Computed values

r²SCAN+D3(BJ) run on Ca2Cu3Sb (space group R-3m) finished: V/N = 18.7 Å³ per atom
DFT-r2SCAN run on cubic yttrium palladium gold oxide (YPd4Au3O12) (space group Im-3, no. 204) finished: V/N = 11.4 Å³ per atom